1. orthorhombic GaSiBO$_5$ in No. 62: r²SCAN calculated E$_g$^dir 5.96 eV
2. hexagonal silicon in No. 189: PBEsol calculated band gap 0.00 eV [expt.: Si (diamond, Fd-3m): band gap = 1.14 eV]